Computed values

Formula & Symmetry & Theory & Result \\
\hline
SnC & P63mc & PET-OMAD-S (machine-learned potential) & unit-cell volume 127.5 Å³; number of formula units Z 4; volume per atom 15.94 Å³ \\
AgAl4Ni3 & Im-3m & DFT (r2SCAN) & unit-cell volume (Z = 2) 204.8 Å³ \\
F4MgMn & P2/c & r2SCAN+U & unit-cell volume 141.4 Å³; number of formula units Z 2 \\
Ge9C & Cm & GFN1-xTB (tight binding) & unit-cell volume 434.0 Å³; number of atoms in the cell 20 \\
Cu2AuSb & F-43m & DFT (r2SCAN) & unit-cell volume (16 atoms) 267.1 Å³; volume per atom 16.69 Å³ \\
Cs3Ho2PrS6 & C2/m & r2SCAN+rVV10 & unit-cell volume (24 atoms) 702.7 Å³ \\
AsB3N2 & Imm2 & DFT (PBE) & unit-cell volume (12 atoms) 99.72 Å³ \\
RbAg3Sb2 & C2/m & DFT (r2SCAN) & unit-cell volume (24 atoms) 643.0 Å³ \\
GeSi & P-6m2 & SevenNet-l3i5 (machine-learned potential) & unit-cell volume (4 atoms) 87.93 Å³ \\
Cr2FeRuV12 & I4/mmm & DFT (r2SCAN) & unit-cell volume (Z = 2) 405.5 Å³ \\
Ca2AsCl & R-3m & DFT (PBEsol) & unit-cell volume (hexagonal axes) 309.3 Å³; number of formula units Z 3; volume per atom 25.78 Å³ \\
Sc2Te3 & R-3c & DFT (r2SCAN) & unit-cell volume (hexagonal axes) 915.9 Å³; number of atoms in the cell 30 \\